DFT results

compound, space group, system, theory, result
AgIn₂Sc₃Se₈, "R3m, rhombohedral", -, DFT (PBEsol), lowest zone-center optical phonon frequency (negative if imaginary) 40.19 cm⁻¹
Hf4SiP, I422, -, SevenNet-0 (machine-learned potential), lowest zone-center optical phonon frequency (negative if imaginary) 88.86 cm⁻¹
NiFeIr₂, "I4̄m2, tetragonal", -, DFT (PBEsol), lowest zone-center optical phonon frequency (negative if imaginary) 132.8 cm⁻¹
CuPtSc, "I4mm, tetragonal", -, PET-OMat-S (machine-learned potential), lowest zone-center optical phonon frequency (negative if imaginary) 113.8 cm⁻¹
AuGdOSe, "P4/nmm, tetragonal", -, SevenNet-0 (machine-learned potential), lowest zone-center optical phonon frequency (negative if imaginary) -82.10 cm⁻¹
Ba3MoO6, C2/m, +1% biaxial strain in the (010) plane, r2SCAN+D3(BJ), lowest zone-center optical phonon frequency (negative if imaginary) 77.18 cm⁻¹; average ε_∞ 4.471; directionally averaged long-wavelength refractive index 2.114
Mo₅Lu, "P4/mmm, tetragonal", uniaxial strain ∥ [100]: +0.5%, DFT (PBEsol), lowest zone-center optical phonon frequency (negative if imaginary) 71.66 cm⁻¹
In₂SrS₄, "I422, tetragonal", -, r2SCAN meta-GGA, lowest zone-center optical phonon frequency (negative if imaginary) 50.72 cm⁻¹; average ε_∞ 5.082; directionally averaged long-wavelength refractive index 2.254; birefringence (n_e − n_o) 0.277
SrSc3Zn2, P4/mmm, -, DFT (PBEsol), lowest zone-center optical phonon frequency (negative if imaginary) 58.92 cm⁻¹; ρ_ph(300 K) in the ab plane 63.57 μΩ cm; ρ_ph(300 K) along c 130.0 μΩ cm; electron-phonon coupling constant λ 0.599; conduction-electron mean free path at room temperature 2.238 nm
Al₃In₃P₂As₄, "P3m1, trigonal", -, r2SCAN meta-GGA, lowest zone-center optical phonon frequency (negative if imaginary) 33.86 cm⁻¹
AlNaSe₂, "C2, monoclinic", -, MACE-MPA-0 (machine-learned potential), lowest zone-center optical phonon frequency (negative if imaginary) 49.62 cm⁻¹
B₅N₃Sb₂, "Imm2, orthorhombic", -, DFT (PBEsol), lowest zone-center optical phonon frequency (negative if imaginary) 49.38 cm⁻¹